PET-OMAD-S+D3(BJ) (machine-learned potential) predicts that Ir1 K1 S2 [R3m] has a GH of 41.95 GPa, a Hill Young's modulus EH of 107.7 GPa, a second-order elastic constant C11 of 166.2 GPa, a second-order elastic constant C12 of 72.72 GPa, a second-order elastic constant C13 of 47.35 GPa and a second-order elastic constant C33 of 105.6 GPa.
MACE-MPA-0 (machine-learned potential) gives Fe4Si3Ge [Im-3m] a bulk modulus B0 of 310 GPa.
DFT-r2SCAN gives YAg6F12 [R-3] a volume per atom of 15.3 Å^3/atom.
In the lab, MnS2 (hauerite, Pa-3) shows a density of 3.46 g/cm³ (specific gravity). r2SCAN+rVV10 predicts that manganese disulfide (MnS2) [P63mc] has an E_hull of 0.0 meV per atom, a crystal binding energy relative to isolated atoms of 4.01 eV per atom and a ρ of 3.60 g/cm3.
r2SCAN+rVV10 gives C4H4Br2CuN8O6 [P21/c] a shortest C–H distance of 1.08 Å, a shortest N–N distance of 1.24 Å, a shortest C–N distance of 1.30 Å, a shortest O–Br distance of 1.64 Å and a shortest Cu–N distance of 1.95 Å.
DFT-r2SCAN predicts that Fe3 Mn1 W2 [P63/mmc] has a second-order elastic constant C11 of 466 GPa, a second-order elastic constant C12 of 136 GPa, a second-order elastic constant C13 of 120 GPa, a second-order elastic constant C33 of 353 GPa and a second-order elastic constant C44 of 96.5 GPa.
HISS gives La1 Sb1 Y1 [P4/nmm] a density of states within about 0.4 eV of the Fermi energy of 0.615 states/eV per atom.
DFT-r2SCAN gives Ca2 Mg1 Pd2 [Immm] a volume per atom of 22.6 Å^3/atom.
PBEsol+SOC predicts that CaCu5-type SrPt5 has an unscreened plasma frequency of 4.1 eV, a r.m.s. band velocity at the Fermi level of 0.49 ×10⁶ m/s, a logarithmic average phonon frequency ω_log of 9.6 meV, a root-mean-square phonon energy ħω_2 weighted by electron–phonon coupling of 12 meV, a λ⟨ω²⟩ of 45 meV² and a phonon energy ħω where cumulative λ(ω) reaches λ/2 of 9.9 meV.
DFT-PBEsol predicts that Cs3 K1 Li2 P2 [Pm] (remark: doubtful) has a static k value of 15.7.
r2SCAN+rVV10 gives R-3m Bi(0001) on P21/c Ba2Bi2O5(10-1) a minimum interfacial distance of 2.88 Å and an interface dipole (ID) of 0.814 eV.
DFT-r2SCAN predicts that Au1 Ca2 Zn7 [P-4m2] has a resistivity–mean free path product along the worst axis of 17.1 ×10⁻¹⁶ Ω m².